r2SCAN predicts that Ca5Pt2Sn [No. 140] has a cell volume V (Z = 4) of 883.8 Å³ and a volume per atom of 27.62 Å³.
HSE06 gives Mg2Pd3AuZn10 [No. 8] a unit cell volume (32 atoms) of 500.9 Å³ and a volume per atom of 15.65 Å³.
rSCAN gives CsLiHgTe2 [No. 119] a unit cell volume (Z = 2) of 344.7 Å³.
r2SCAN predicts that CsCaClBr2 [Cmcm] has a conventional cell volume (Z = 4) of 696.0 Å³ and a volume per atom of 34.80 Å³.
rev-vdW-DF2 predicts that AlBN2 [No. 25] has a conventional cell volume of 87.02 Å³, a number of formula units Z of 2 and a volume per atom of 10.88 Å³.
PET-MAD-S 1.6 (machine-learned potential) predicts that InAl3As2SbP [No. 6] has a unit cell volume of 201.3 Å³ and a number of atoms in the cell of 8.
SevenNet-l3i5 (machine-learned potential) gives Sn2Pb2GeSTe4 [No. 44] a unit-cell volume (Z = 2) of 640.5 Å³ and a volume per atom of 32.03 Å³.
rVV10 predicts that GaInS3 [Cmc21] has a cell volume (Z = 4) of 462.3 Å³.